Calculated properties

CuBC4N4 [P-43m, No. 215], -1.2% (111) biaxial strain by HSE06 => calculated band gap 4.8 eV
InSb2S4Cl [C2/m, No. 12], manganese substitutional on indium, in the growth regime where the defect forms most readily by r2SCAN+rVV10 with HSE06 band edges => formation energy with Fermi level at valence band top (charge -1) 1.36 eV
CsBa2SnS4Cl [I4/mcm, No. 140] by r2SCAN+rVV10 => rms displacement along one axis at 298 K (Cs) 0.132 Å, rms displacement along one axis at 298 K (Ba) 0.108 Å, rms displacement along one axis at 298 K (Sn) 0.096 Å, rms displacement along one axis at 298 K (S) 0.122 Å, rms displacement along one axis at 298 K (Cl) 0.127 Å
BaSn3O4 [P-62c, No. 190] by r2SCAN (remark: without LO-TO splitting) => highest zone-center phonon frequency 629 cm-1
CaLa3Co2O8 [Cm] by r2SCAN+U => nearest neighbours (Co–O) 1.88 Å, nearest neighbours (La–O) 2.29 Å, nearest neighbours (Ca–O) 2.36 Å
LiTlBr2 [Cmcm, No. 63] by LDA => lowest optical phonon at the zone centre (negative if imaginary) -33.49 cm⁻¹
Sr2MgNi4Sn3 [P-4m2, No. 115] by r2SCAN => width of hyperbolic range 0.00 eV, mean interband ε2 from 800 to 2500 nm 29
Fe7Rh [R-3m], neutral Rh vacancy, 32-atom cell, Fe-rich by r2SCAN+rVV10 (remark: doubtful: it includes the strain energy of another functional's geometry) => formation energy 2.2 eV
Sn2GeTe3 [Pm, No. 6] by r2SCAN+rVV10 => energy above hull 24 meV/atom, cohesive energy 3.27 eV/atom, density 6.25 g/cm³, formation energy with spin-orbit coupling -0.178 eV/atom
La3CuN [P4/mbm] by r2SCAN+rVV10 => width of hyperbolic range 0.00 eV, mean interband ε2 from 800 to 2500 nm 36
Ta2Te5 [C2/m] by r2SCAN+rVV10 => density 8.73 g/cm³, energy above competing phases 40 meV/atom, cohesive energy 4.51 eV/atom, states at Fermi level 0.50 per eV per atom
Ag2SO3 [P21/c], N on O's site, site 4e at 0.16 0.62 0.13 by r2SCAN with HSE06 band edges => emission width at 300 K (electron capture at charge 0) 0.37 eV